First-principles data

We ran Boltzmann equation in r2SCAN on tetragonal CdZn3Se4 [I-42m] (temperature: 300) and found that its mean phonon thermal conductivity at 300 K calculated with the r2SCAN functional is 8.2 W/(m·K), its lowest principal lattice thermal conductivity at 300 K from the phonon Boltzmann equation with r2SCAN force constants is 7.94 W/(m·K), its max-to-min anisotropy ratio of the phonon thermal conductivity at 300 K from r²SCAN BTE calculations is 1.05, its mean ratio of phonon line width to phonon frequency at 300 K (DFT-BTE, r2SCAN) is 1.31 % and its off-diagonal share of the lattice thermal conductivity at 300 K from r2SCAN Boltzmann transport is 1.67 %.